Crystal, Symmetry, Functional, States at the Fermi level [per eV per atom]
Hf2In3, Fdd2, r2SCAN, 0.41
CdTlSb, Pnma, r2SCAN+rVV10, 0.015
Nb3InBi5, P6/mmm, r2SCAN+rVV10, 0.60
Ti4VMn5, P4/mmm, r2SCAN, 0.75
AgPdTe2, Pmma, r2SCAN, 0.48
Ba4Ni3CoS8, Amm2, r2SCAN, 0.31
Cr2CoRh9, P4/mmm, r2SCAN, 0.88
SrPtSi, P213, r2SCAN, 0.17
Pt3Cu2Au, Fddd, r2SCAN, 0.43
CoPtRuO6, P-31c, r2SCAN+U, 0.48
ScCo2Si4, Pnma, r2SCAN, 0.24
Ba2Ca3Pd2, C2/m, r2SCAN, 0.54